Computed values

compound  space group  case  functional  result  measured
Ti3Sn12TeO32  Fmmm  element: Te  a learned potential, harmonic, on a structure that the potential relaxed and DFT didn't  MLIP ratio of the top to the bottom of the first phonon gap (1 if gapless) 1; ZPE (MLIP) 71.4 meV/atom; vibrational contribution to the entropy at T = 298 K (ML potential) 845 J/(mol K); centroid of the Te partial VDOS from a machine-learned force field (MLFF) 174 1/cm; one-dimensional root-mean-square displacement of tellurium at 298 K (MLIP) 0.065 angstrom  -
K₂Mo₉S₁₁  R-3c  -  r²SCAN  E_hull 16 meV/atom; cohesive energy 4.78 eV atom⁻¹; DOS at the Fermi level 0.42 per eV per atom; bare Sommerfeld coefficient 21.6 mJ/(mol K²); volumetric mass density 4.74 g/cm³  -
beta-VTeO₄  -  -  harmonic phonons in HSE06+D3 (with PBEsol+U's Born charges)  HSE06 vibrational entropy S_vib at 298 K 114.0 J/(mol K); heat capacity at 298 K in the harmonic approximation (HSE06) 108.0 J/(mol K); HSE06-calculated lowest vibrational frequency among modes that double the unit cell (negative for an unstable mode) 29 1/cm; ω_upper/ω_lower of the lowest phonon gap (HSE06, 1 if none) 1.04; ω_max(Γ) (HSE06, no LO-TO splitting) 981 1/cm; minimum phonon frequency ω_min from the HSE06 hybrid functional (negative if imaginary, otherwise 0) 0 1/cm  -
MnFe₂Ni  P4/mmm  +0.8% equibiaxial strain in (001)  PBEsol+DMFT  Sommerfeld parameter γ 42.80 mJ/(mol K²)  -
PtTe₂  Cmcm  -  r2SCAN+rVV10  E_hull 69 meV/atom; cohesive energy 4.07 eV atom⁻¹; DOS at the Fermi level 0.33 per eV per atom; bare Sommerfeld coefficient 2.31 mJ/(mol K²); volumetric mass density 10.07 g/cm³; heat of formation with spin-orbit effects included -0.329 eV atom⁻¹  PtTe2 (CdI2 type, P-3m1): density = 9.8 g/cm³ (single crystal, slightly Pt-deficient, trace S, hydrostatic weighing); PtTe2 (P-3m1): formation enthalpy = -14 kcal/mol (298 K)
Sr₄Ga₁₀Ge₁₃  I-43m  element: Sr  a learned potential, harmonic, at constant volume, without any electrons' part, on a structure that the potential relaxed and DFT didn't  harmonic vibrational heat capacity at T = 298 K using a machine-learning force field (MLFF) 640 J/(mol K)  -
Sr₅In₉  R-3m  -  r²SCAN  E_hull 80 meV/atom; cohesive energy 2.72 eV atom⁻¹; DOS at the Fermi level 0.38 per eV per atom; bare Sommerfeld coefficient 12.7 mJ/(mol K²); volumetric mass density 5.77 g/cm³  -
Y2AuZn4Ga3  P-4m2  -  r²SCAN  E_hull 35 meV/atom; cohesive energy 3.13 eV atom⁻¹; DOS at the Fermi level 0.31 per eV per atom; bare Sommerfeld coefficient 7.2 mJ/(mol K²); volumetric mass density 7.71 g/cm³; heat of formation with spin-orbit effects included -0.524 eV atom⁻¹  -
PtCo₂CuAl₄  I4/mmm  -  PBEsol+DMFT  Sommerfeld parameter γ 19.408 mJ/(mol K²)  -
ScZrCo₁₀  Pmmm  -  r²SCAN  E_hull 59 meV/atom; cohesive energy 4.84 eV atom⁻¹; DOS at the Fermi level 0.85 per eV per atom; bare Sommerfeld coefficient 24.1 mJ/(mol K²); volumetric mass density 7.76 g/cm³  -
Rh3PtCu  R3m  at 2.5 GPa  PBEsol+DMFT  Sommerfeld parameter γ 18.905 mJ/(mol K²)  -
Pd₃Au₃Te₈  R-3m  -  r2SCAN+rVV10  E_hull 85 meV/atom; cohesive energy 3.36 eV atom⁻¹; DOS at the Fermi level 0.59 per eV per atom; bare Sommerfeld coefficient 19.6 mJ/(mol K²); volumetric mass density 8.61 g/cm³; heat of formation with spin-orbit effects included -0.159 eV atom⁻¹  -
CaPd₁₅Bi₄  P4/mmm  -  r²SCAN  E_hull 18 meV/atom; cohesive energy 3.93 eV atom⁻¹; DOS at the Fermi level 0.43 per eV per atom; bare Sommerfeld coefficient 20.4 mJ/(mol K²); volumetric mass density 11.94 g/cm³; heat of formation with spin-orbit effects included -0.247 eV atom⁻¹  -
Cu₅Au  Cm  -  r²SCAN  E_hull 47 meV/atom; cohesive energy 3.80 eV atom⁻¹; DOS at the Fermi level 0.29 per eV per atom; bare Sommerfeld coefficient 4.14 mJ/(mol K²); volumetric mass density 11.31 g/cm³; heat of formation with spin-orbit effects included 0.010 eV atom⁻¹  -
Na5Nd4Si4O16F  I-4  -  r²SCAN  vibrational contribution to the entropy at 50 K 48 J/(mol K); vibrational contribution to the entropy at 100 K 177 J/(mol K); vibrational contribution to the entropy at 200 K 435 J/(mol K); vibrational contribution to the entropy at 298 K 639 J/(mol K); vibrational contribution to the entropy at 600 K 1077 J/(mol K); vibrational contribution to the entropy at 1000 K 1437 J/(mol K)  -
SrRhGa2  R-3m  -  r²SCAN  E_hull 67 meV/atom; cohesive energy 3.87 eV atom⁻¹; DOS at the Fermi level 0.49 per eV per atom; bare Sommerfeld coefficient 4.60 mJ/(mol K²); volumetric mass density 6.24 g/cm³  -
HfPd6Ge  Cmmm  -  r²SCAN  E_hull 69 meV/atom; cohesive energy 4.95 eV atom⁻¹; DOS at the Fermi level 0.23 per eV per atom; bare Sommerfeld coefficient 4.40 mJ/(mol K²); volumetric mass density 12.02 g/cm³; heat of formation with spin-orbit effects included -0.594 eV atom⁻¹  -
Ti₃Si₄  Cmcm  -  r²SCAN  E_hull 105 meV/atom; cohesive energy 5.26 eV atom⁻¹; DOS at the Fermi level 0.48 per eV per atom; bare Sommerfeld coefficient 7.91 mJ/(mol K²); volumetric mass density 4.15 g/cm³  -
V6SiSb  Pm-3  -  r²SCAN  E_hull 25 meV/atom; cohesive energy 4.77 eV atom⁻¹; DOS at the Fermi level 1.06 per eV per atom; bare Sommerfeld coefficient 20.00 mJ/(mol K²); volumetric mass density 6.84 g/cm³; heat of formation with spin-orbit effects included -0.368 eV atom⁻¹  -
Y₃Co₂Ga  P4/mmm  (001)-plane biaxial strain: -2.25%, cell clamped out of plane  PBEsol+DMFT  Sommerfeld parameter γ 24.036 mJ/(mol K²)  -
BaVO2(AsO4)  P21/c  -  r²SCAN  vibrational contribution to the entropy at 50 K 18.9 J/(mol K); vibrational contribution to the entropy at 100 K 56.7 J/(mol K); vibrational contribution to the entropy at 200 K 129.6 J/(mol K); vibrational contribution to the entropy at 298 K 189.9 J/(mol K); vibrational contribution to the entropy at 600 K 320.4 J/(mol K); vibrational contribution to the entropy at 1000 K 427.5 J/(mol K)  -
Ba₃Ag₃Au  C2/m  -  r²SCAN  E_hull 26 meV/atom; cohesive energy 2.99 eV atom⁻¹; DOS at the Fermi level 0.65 per eV per atom; bare Sommerfeld coefficient 10.71 mJ/(mol K²); volumetric mass density 6.64 g/cm³; heat of formation with spin-orbit effects included -0.398 eV atom⁻¹  -
Ca₂Rh₃Zn  R-3m  -  PBEsol+DMFT  Sommerfeld parameter γ 9.372 mJ/(mol K²)  -
Cs₂LiGaF₆  P-3m1  -  r²SCAN  vibrational contribution to the entropy at 50 K 47 J/(mol K); vibrational contribution to the entropy at 100 K 114 J/(mol K); vibrational contribution to the entropy at 200 K 223 J/(mol K); vibrational contribution to the entropy at 298 K 305 J/(mol K); vibrational contribution to the entropy at 600 K 466 J/(mol K); vibrational contribution to the entropy at 1000 K 590 J/(mol K)  -
Mn₂Pd₉Sb  P4/mmm  -  r²SCAN  E_hull 13 meV/atom; cohesive energy 4.20 eV atom⁻¹; DOS at the Fermi level 0.64 per eV per atom; bare Sommerfeld coefficient 18.1 mJ/(mol K²); volumetric mass density 10.75 g/cm³; heat of formation with spin-orbit effects included -0.368 eV atom⁻¹  -
Rh₃P₂  P-4m2  -  PBEsol+DMFT  Sommerfeld parameter γ 5.680 mJ/(mol K²)  -
Pt7InB2  C222  -  r²SCAN  E_hull 0.0 meV/atom; cohesive energy 5.82 eV atom⁻¹; DOS at the Fermi level 0.39 per eV per atom; bare Sommerfeld coefficient 9.3 mJ/(mol K²); volumetric mass density 17.29 g/cm³; heat of formation with spin-orbit effects included -0.326 eV atom⁻¹  -
Mn₂Cu₄InSn  R-3m  -  r²SCAN  E_hull 43 meV/atom; cohesive energy 3.49 eV atom⁻¹; DOS at the Fermi level 0.25 per eV per atom; bare Sommerfeld coefficient 4.80 mJ/(mol K²); volumetric mass density 8.40 g/cm³; heat of formation with spin-orbit effects included -0.033 eV atom⁻¹  -
Ba₃OsO₆  P-1  -  r²SCAN  E_hull 26 meV/atom; cohesive energy 5.49 eV atom⁻¹; DOS at the Fermi level 0.25 per eV per atom; bare Sommerfeld coefficient 5.9 mJ/(mol K²); volumetric mass density 6.91 g/cm³; heat of formation with spin-orbit effects included -2.371 eV atom⁻¹  -
ScMg₂Au₆  C2/c  -  r²SCAN  E_hull 59 meV/atom; cohesive energy 3.66 eV atom⁻¹; DOS at the Fermi level 0.36 per eV per atom; bare Sommerfeld coefficient 7.65 mJ/(mol K²); volumetric mass density 13.15 g/cm³; heat of formation with spin-orbit effects included -0.561 eV atom⁻¹  -
Ru₄IrCoSi₂  P-4m2  lattice fixed to that of Fe₄IrCoSi₂  PBEsol+DMFT  Sommerfeld parameter γ 72.136 mJ/(mol K²)  -
Co₄CuGa₁₁  P2/m  -  r²SCAN  E_hull 13 meV/atom; cohesive energy 3.56 eV atom⁻¹; DOS at the Fermi level 0.29 per eV per atom; bare Sommerfeld coefficient 10.9 mJ/(mol K²); volumetric mass density 7.32 g/cm³  -